Calculated properties

Ta3CN2 (Cm) was studied in SOGGA11, where its cell volume equals 132.9 Å³, its number of formula units Z equals 2 and its volume per atom equals 11.07 Å³.
Hf3VSi2 (Cmmm) was studied in PBEsol, where its cell volume (Z = 2) equals 201.6 Å³ and its volume per atom equals 16.80 Å³.